Calculated properties

* BiF5N2 (Immm): rev-vdW-DF2 shear modulus (Hill average) 7.38 GPa, Young's modulus (Hill average) 18.93 GPa, Poisson's ratio (Hill average) 0.283
* GaLaSe2 (Cm): r2SCAN+rVV10 highest phonon frequency 245 cm-1, highest longitudinal phonon frequency at gamma 241 cm-1, mean phonon frequency 129 cm-1, Debye temperature of the mean phonon frequency 248 K, widest phonon gap 25 cm-1, zero point energy 24.1 meV/atom